Simulation summary

HSE06 + spin-orbit coupling run on triclinic LiYMo2O8 in P-1, holes (remark: The holes are so heavy that they may hop rather than move in bands, which the calculation assumes) finished: Seebeck coefficient at 300 K and a carrier concentration of 1e+18 cm⁻³ = 758 uV/K, Seebeck coefficient at 300 K and a carrier concentration of 1e+19 cm⁻³ = 560 uV/K, Seebeck coefficient at 300 K and a carrier concentration of 1e+20 cm⁻³ = 361 uV/K, Seebeck coefficient at 300 K and a carrier concentration of 1e+21 cm⁻³ = 163 uV/K
DFT (r2SCAN) run on rhombohedral Ba2Si(BF4)2F6(10-17) slab in R3 finished: surface energy σ = 0.32 J/m²